Simulation summary

crystal; symmetry; functional; result
Sm(NH2SO3)3·2H2O; No. 2; r²SCAN+rVV10; "elastic modulus c44 17.7 GPa; elastic modulus c55 22.4 GPa; elastic modulus c66 12.4 GPa; elastic modulus c14 -6.1 GPa; elastic modulus c15 4.9 GPa; elastic modulus c16 -2.9 GPa"
calcium palladium silicide CaPd3Si2; No. 74; r²SCAN; "elastic modulus c11 256 GPa; elastic modulus c12 89.1 GPa; elastic modulus c13 102 GPa; elastic modulus c22 179 GPa; elastic modulus c23 87.4 GPa; elastic modulus c33 194 GPa"
barium calcium telluride Ba3CaTe4; No. 65; r²SCAN+rVV10; "elastic modulus c11 59.7 GPa; elastic modulus c12 10.2 GPa; elastic modulus c13 33.0 GPa; elastic modulus c22 82.0 GPa; elastic modulus c23 10.6 GPa; elastic modulus c33 58.7 GPa"
Cu2GaSe2S; Cc; r²SCAN; "elastic modulus c44 18.1 GPa; elastic modulus c55 24.3 GPa; elastic modulus c66 31.9 GPa; elastic modulus c15 10.0 GPa; elastic modulus c25 -10.0 GPa; elastic modulus c35 -1.0 GPa"
copper tungsten oxide CuWO4; No. 2; r²SCAN; "elastic modulus c44 41.6 GPa; elastic modulus c55 16.2 GPa; elastic modulus c66 37.8 GPa; elastic modulus c14 -5.5 GPa; elastic modulus c15 -3.7 GPa; elastic modulus c16 -20.3 GPa"
Bi17W3O33; P1; r²SCAN+U; "elastic modulus c11 51.8 GPa; elastic modulus c12 28.0 GPa; elastic modulus c13 29.1 GPa; elastic modulus c22 106 GPa; elastic modulus c23 40.1 GPa; elastic modulus c33 111 GPa"
Y4PSe3; No. 65; r²SCAN; "elastic modulus c44 33.6 GPa; elastic modulus c55 85.0 GPa; elastic modulus c66 32.7 GPa"
Mg4HfAu5 intermetallic; No. 123; r²SCAN; "elastic modulus c11 121 GPa; elastic modulus c12 85.4 GPa; elastic modulus c13 88.9 GPa; elastic modulus c33 125 GPa; elastic modulus c44 60.4 GPa; elastic modulus c66 55.0 GPa"
Cu2MgSiTe3S; Cm; r²SCAN+rVV10; elastic modulus c46 -1.7 GPa
Y6Ag5Sn; Immm; r²SCAN; "elastic modulus c11 115 GPa; elastic modulus c12 56.8 GPa; elastic modulus c13 43.3 GPa; elastic modulus c22 102 GPa; elastic modulus c23 55.4 GPa; elastic modulus c33 109 GPa"
α-MnB2O4; -; r²SCAN+U; elastic modulus c46 8.7 GPa
Rh5Ga2Si; Pbam; r²SCAN; "elastic modulus c44 107 GPa; elastic modulus c55 115 GPa; elastic modulus c66 91.7 GPa"
Tl(H2S)(SH); No. 2; r²SCAN+rVV10; "elastic modulus c44 4.6 GPa; elastic modulus c55 11.0 GPa; elastic modulus c66 4.5 GPa; elastic modulus c14 1.3 GPa; elastic modulus c15 -0.1 GPa; elastic modulus c16 -2.2 GPa"
strontium silver fluoride SrAg2F4; No. 12; r²SCAN; "elastic modulus c11 13.4 GPa; elastic modulus c12 10.7 GPa; elastic modulus c13 16.0 GPa; elastic modulus c22 63.2 GPa; elastic modulus c23 33.5 GPa; elastic modulus c33 48.0 GPa"
HfCoPt2 intermetallic; No. 123; r²SCAN; "elastic modulus c11 318 GPa; elastic modulus c12 160 GPa; elastic modulus c13 160 GPa; elastic modulus c33 375 GPa; elastic modulus c44 124 GPa; elastic modulus c66 166 GPa"
CaMgIrSn intermetallic; No. 36; r²SCAN; "elastic modulus c11 125 GPa; elastic modulus c12 40.4 GPa; elastic modulus c13 67.4 GPa; elastic modulus c22 96.2 GPa; elastic modulus c23 43.4 GPa; elastic modulus c33 107 GPa"
Ba2Sr3Ca4 intermetallic; No. 12; r²SCAN; "elastic modulus c44 11.6 GPa; elastic modulus c55 10.4 GPa; elastic modulus c66 10.9 GPa; elastic modulus c15 -0.5 GPa; elastic modulus c25 0.8 GPa; elastic modulus c35 0.0 GPa"
barium strontium gold silicide BaSrAuSi3; No. 69; r²SCAN; "elastic modulus c11 163 GPa; elastic modulus c12 25.2 GPa; elastic modulus c13 35.3 GPa; elastic modulus c22 101 GPa; elastic modulus c23 29.6 GPa; elastic modulus c33 160 GPa"
La2Rh3Ir intermetallic; No. 166; r²SCAN; "elastic modulus c11 230 GPa; elastic modulus c12 120 GPa; elastic modulus c13 113 GPa; elastic modulus c33 253 GPa; elastic modulus c44 45.4 GPa; elastic modulus c14 14.7 GPa"
EuGe2-type BaSi2; -; r²SCAN; "elastic modulus c11 123 GPa; elastic modulus c12 32.9 GPa; elastic modulus c13 26.9 GPa; elastic modulus c33 83.9 GPa; elastic modulus c44 51.6 GPa; elastic modulus c14 -21.2 GPa"
calcium nickel gallium germanide Ca3NiGa3Ge2; No. 189; r²SCAN; "elastic modulus c11 114 GPa; elastic modulus c12 38.1 GPa; elastic modulus c13 40.6 GPa; elastic modulus c33 136 GPa; elastic modulus c44 62.5 GPa"
Co7Sn8; P2/m; r²SCAN; "elastic modulus c11 201 GPa; elastic modulus c12 85.0 GPa; elastic modulus c13 64.1 GPa; elastic modulus c22 200 GPa; elastic modulus c23 80.6 GPa; elastic modulus c33 175 GPa"
barium calcium telluride BaCa4Te5; No. 12; r²SCAN+rVV10; "elastic modulus c44 21.8 GPa; elastic modulus c55 27.5 GPa; elastic modulus c66 34.6 GPa; elastic modulus c15 -4.0 GPa; elastic modulus c25 -8.0 GPa; elastic modulus c35 11.1 GPa"
Sc3Zr2Ni2; C2/m; r²SCAN; "elastic modulus c11 136 GPa; elastic modulus c12 70.0 GPa; elastic modulus c13 64.0 GPa; elastic modulus c22 136 GPa; elastic modulus c23 48.1 GPa; elastic modulus c33 141 GPa"
BS; R3m; r²SCAN+rVV10; "elastic modulus c11 332 GPa; elastic modulus c12 41.8 GPa; elastic modulus c13 6.6 GPa; elastic modulus c33 36.2 GPa; elastic modulus c44 10.0 GPa; elastic modulus c14 2.5 GPa"
TiNbMnFe intermetallic; No. 216; r²SCAN; "elastic modulus c11 432 GPa; elastic modulus c12 111 GPa; elastic modulus c44 81.6 GPa"
BaZnIn intermetallic; No. 12; r²SCAN; "elastic modulus c11 46.5 GPa; elastic modulus c12 17.0 GPa; elastic modulus c13 9.9 GPa; elastic modulus c22 61.9 GPa; elastic modulus c23 20.2 GPa; elastic modulus c33 44.3 GPa"
V2CrCo; P4/mmm; r²SCAN; "elastic modulus c11 318 GPa; elastic modulus c12 123 GPa; elastic modulus c13 91.7 GPa; elastic modulus c33 312 GPa; elastic modulus c44 83.4 GPa; elastic modulus c66 103 GPa"
SrMgCuZn2 intermetallic; No. 44; r²SCAN; "elastic modulus c44 30.4 GPa; elastic modulus c55 27.3 GPa; elastic modulus c66 24.5 GPa"
bismuth antimonide Bi7Sb3; No. 160; r²SCAN+rVV10; "elastic modulus c11 84.8 GPa; elastic modulus c12 26.4 GPa; elastic modulus c13 24.5 GPa; elastic modulus c33 35.4 GPa; elastic modulus c44 18.9 GPa; elastic modulus c14 13.0 GPa"
Mo2AlC; R3m; r²SCAN; "elastic modulus c11 354 GPa; elastic modulus c12 96.2 GPa; elastic modulus c13 147 GPa; elastic modulus c33 364 GPa; elastic modulus c44 137 GPa; elastic modulus c14 -13.7 GPa"
Ca2ZnAsP; No. 36; r²SCAN; "elastic modulus c11 134 GPa; elastic modulus c12 37.9 GPa; elastic modulus c13 30.8 GPa; elastic modulus c22 94.9 GPa; elastic modulus c23 39.1 GPa; elastic modulus c33 64.1 GPa"